Co4Cu5Si3 in P-43m / MACE-MPA-0 (machine-learned potential) / conventional cell volume: 160.9 Å³ / number of formula units Z: 1
Bi4Se4I3Cl in Cm / PET-OMat-S+D3(BJ) (machine-learned potential) / volume of the unit cell: 790.7 Å³ / number of formula units Z: 2 / volume per atom: 32.95 Å³
SnTiO4 in I4_1/amd / PBEsol / unit cell volume (24 atoms): 290.7 Å³
Mg2CdTeSe2 in Cmc2_1 / r2SCAN+rVV10 / conventional cell volume (Z = 4): 692.6 Å³
Ta3NbCo8 in P3m1 / PBEsol / unit-cell volume: 146.1 Å³ / number of formula units Z: 1
InAl2Sb2As in P3m1 / TPSS / unit-cell volume (6 atoms): 176.5 Å³ / volume per atom: 29.42 Å³
K2Zn2Be2Si3O11 in Imma / r²SCAN / unit cell volume: 973.6 Å³ / number of atoms in the cell: 80 / volume per atom: 12.17 Å³
KAg3CdC6N6 in P312 / SevenNet-0 (machine-learned potential) / unit-cell volume: 373.2 Å³ / number of atoms in the cell: 17 / volume per atom: 21.95 Å³
InGa2PAs2 in Cm / r²SCAN / cell volume V (12 atoms): 283.5 Å³
MgS2 in Pnnm / HSE06 / unit-cell volume (6 atoms): 115.8 Å³ / volume per atom: 19.31 Å³
ThCu6Al6 in Immm / r²SCAN / unit cell volume: 383.0 Å³ / number of atoms in the cell: 26 / volume per atom: 14.73 Å³
rhombohedral perovskite LaMnO3 / r²SCAN / cell volume (hexagonal axes, 30 atoms): 359.1 Å³
KCu4S3 in P4/mmm / MACE-MPA-0 (machine-learned potential) / volume of the conventional unit cell (Z = 1): 143.0 Å³
Ta4ZnSiC2 in P-6m2 / r²SCAN / unit cell volume (Z = 1): 112.0 Å³
Zn8S3Se3Te2 in P3m1 / PBE / unit cell volume: 379.2 Å³ / number of formula units Z: 1
Rh5Sb3 in Cmmm / HISS / unit cell volume: 253.8 Å³ / number of formula units Z: 2 / volume per atom: 15.86 Å³
Zn2Ni12CuAg in Cmmm / SevenNet-0 (machine-learned potential) / conventional cell volume: 369.6 Å³ / number of formula units Z: 2 / volume per atom: 11.55 Å³
Pt6Ni5Zn in Immm / r²SCAN (remark: doubtful) / unit cell volume (Z = 2): 319.2 Å³ / volume per atom: 13.30 Å³
LaRhPt in Imma / MACE-MPA-0 (machine-learned potential) / unit cell volume (Z = 4): 236.3 Å³ / volume per atom: 19.69 Å³
Cs2ScAgCl6 in I4/mmm / CHGNet 0.3.0+D3(BJ) (machine-learned potential) / unit-cell volume: 569.7 Å³ / number of formula units Z: 2 / volume per atom: 28.49 Å³
Li4Cl3Br in R-3m / PET-OMat-S (machine-learned potential) / volume of the unit cell (hexagonal axes): 431.6 Å³ / number of atoms in the cell: 24
Mn3Co2Ni in P-3m1 / r²SCAN / conventional cell volume (Z = 1): 70.74 Å³ / volume per atom: 11.79 Å³
Sr2TiMoO6 in I4/m / r²SCAN (remark: doubtful) / unit cell volume (20 atoms): 246.1 Å³
Ra2MgF6 in I4/mmm / PET-MAD-S 1.6 (machine-learned potential) / conventional cell volume (Z = 2): 298.7 Å³ / volume per atom: 16.59 Å³